In2CoNiSb2 (R3m), +0.5% biaxial strain in the (10-10) plane; PBEsol+DMFT; electronic heat capacity coefficient 5.796 mJ/(mol K²)
orthorhombic Ni2PdS4 (Cmmm), under an applied pressure of 6 GPa; PBEsol+DMFT; electronic heat capacity coefficient 11.732 mJ/(mol K²)
monoclinic FePS4 (C2/m), in the unit cell of FePSe4; PBEsol+DMFT; electronic heat capacity coefficient 47.142 mJ/(mol K²)
HfCo2Al (I4/mmm); PBEsol+DMFT; electronic heat capacity coefficient 22.256 mJ/(mol K²)